Simulation summary

hybrid DFT (HSE06) predicts that hydrogen at the oxygen position (HO) in Si₃₆.₃₆N₁₈.₁₈O₄₅.₄₅ glass (remark: this method failed its lab check in oxides; a learned potential made the glass; HSE06 spreads holes too much in silica) has a σ of ε(+1/0) − E_VBM over sites of 0.98 eV, a σ of ε(0/-1) − E_VBM over sites of 0.65 eV and a σ of ε(+1/-1) − E_VBM over sites of 0.39 eV.
hybrid DFT (HSE06) gives lutetium at the hafnium position (LuHf) in Hf₁₆.₆₇Si₁₆.₆₇O₆₆.₆₇ glass (remark: this method failed its lab check; a learned potential made the glass; the carrier often lies away from the defect) a σ of ε(0/-1) − E_VBM over sites of 0.40 eV.
hybrid DFT (HSE06) predicts that interstitial Cu in amorphous HfAl2O5 (remark: this method failed its lab check; a learned potential made the glass) has a σ of ε(+2/+1) − E_VBM over sites of 0.43 eV and a σ of ε(+1/-1) − E_VBM over sites of 0.20 eV.